Computed values

Q: What does HSE06 give for PaIn2LiS6 [R3]?
A: The theoretical band gap is 2.64 eV.

Q: What does r²SCAN give for Cu16Mg15ScAs16 [Pm] (spin polarization neglected)?
A: The theoretical band gap is 0.00 eV.

Task: estimate the r²SCAN result for the Cu6Ca5O12 (001) surface [P2/c] (top layer half a plane of Cu, then O and Ca).
Answer: surface energy 1.34 J/m²

Q: What does r²SCAN+rVV10 give for P6_322 BaAl2O4 (10-10) grown on I-42d SiO2 (101)?
A: The shortest distance across is 1.61 Å.

Task: estimate the HSE06 result for BiMg2N [R-3m].
Answer: theoretical band gap 0.00 eV

Q: What does r²SCAN give for La2Ir3PdAs4 [P-4m2]?
A: The electrons per atom (filled shells, La 5d) is 2.2, the band centre from the Fermi level (filled shells, La 5d) is -2.89 eV, the electrons per atom (filled shells, La 4f) is 0.2, the band centre from the Fermi level (filled shells, La 4f) is -1.93 eV, the electrons per atom (filled shells, Ir 5d) is 7.9 and the band centre from the Fermi level (filled shells, Ir 5d) is -3.11 eV.

Q: What does r²SCAN shifted to the HSE06 gap give for CsLiWO4 [Cc]?
A: The refractive index at long wavelengths is 1.67, the electronic permittivity is 2.79, the refractive index at 589 nm is 1.69, the birefringence at long wavelengths is 0.001, the birefringence at 589 nm is 0.001 and the Abbe number is 42.

Q: What does r²SCAN with HSE06 band edges give for an As-on-P antisite defect in B2AsP [P-4m2] (under the most favorable growth conditions for the defect)?
A: The formation energy with Fermi level at valence band top (charge 0) is 0.03 eV.